r2SCAN+rVV10 gives AcICl3 [P21] a cell volume of 641.8 Å³ and a number of atoms in the cell of 20.
DFT-HSE06 predicts that alpha-Zn2V2O7 has a cell volume of 592.3 Å³ and a number of atoms in the cell of 44.
MACE-MPA-0 (machine-learned potential) gives BiPb2NbO6 [#38] a cell volume (20 atoms) of 352.1 Å³.
optB88-vdW predicts that YIr [P63/mmc] has a cell volume of 91.48 Å³ and a number of atoms in the cell of 4.
DFT-r2SCAN gives LaTiNi2Ge2 [P-3m1] a cell volume of 103.9 Å³, a number of formula units Z of 1 and a volume per atom of 17.31 Å³.
PET-OMAD-S (machine-learned potential) gives AuSn4InSb4 [P2] a cell volume of 264.0 Å³ and a number of formula units Z of 1.
PET-OMAD-S (machine-learned potential) gives Rh5Ir [#123] a cell volume (6 atoms) of 81.52 Å³.
DFT-PBE predicts that W2MnB2 [#127] has a cell volume (Z = 2) of 106.7 Å³.
DFT-r2SCAN gives Sr2BC2N2(CN) [P-1] a cell volume of 276.3 Å³ and a number of atoms in the cell of 18.
DFT-PBEsol predicts that NiCu2 [#164] has a cell volume (Z = 1) of 32.76 Å³.
DFT-r2SCAN gives B2 CoAl [Pm-3m] a cell volume of 22.60 Å³, a number of formula units Z of 1 and a volume per atom of 11.30 Å³.
DFT-r2SCAN gives Nb6AsSeS6 [#6] a cell volume (Z = 1) of 255.6 Å³.